{"compound": "Ba3La2UN6", "space_group": "C2/m", "method": "DFT-r2SCAN", "mean atomic volume [Å³ per atom]": 19.2}
{"compound": "SrI2·6H2O", "space_group": "P321", "method": "r2SCAN + spin-orbit coupling", "bandgap (r2SCAN, SOC included) [eV]": 3.80}
{"compound": "C10H20O6", "space_group": "P2_1", "method": "r2SCAN+rVV10", "conduction-band effective mass [m₀]": 1.60}
{"compound": "Y2MnGe4O12", "space_group": "Cmme", "method": "DFT-HSE06", "ion-clamped dielectric constant": 3.29, "optical index n": 1.81, "n_max − n_min": 0.012, "sub-gap reflectivity R": 0.084, "electronic polarizability [Å³ per formula unit]": 25.4}
{"compound": "La3Zn3Ga8", "space_group": "C2/m", "method": "DFT-r2SCAN", "minimum Zn–Ga interatomic distance [Å]": 2.54, "shortest Ga–Ga distance [Å]": 2.62, "minimum La–Ga interatomic distance [Å]": 3.16}
{"compound": "Ti8W2Ir", "space_group": "C2/m", "system": "(11-1)-oriented surface", "method": "DFT-r2SCAN", "surface energy γ [J m-2]": 2.18}
{"compound": "wurtzite manganese monotelluride", "space_group": "P6_3mc", "method": "r2SCAN+SOC", "remark": "not the ground state", "magnetic moment per atom [Bohr magnetons per atom]": 2.50}
{"compound": "Ba8Sr6Ir", "space_group": "R-3", "method": "DFT-r2SCAN", "remark": "metallic, and in good metals electrons carry most of the heat", "B/G": 1.85, "longitudinal elastic wave velocity (v_l) [km s⁻¹]": 2.30, "speed of sound (transverse waves) [km s⁻¹]": 1.29, "mean sound velocity v_m [km s⁻¹]": 1.44, "Debye characteristic temperature [K]": 110, "minimum phonon thermal conductivity [W/(m K)]": 0.18}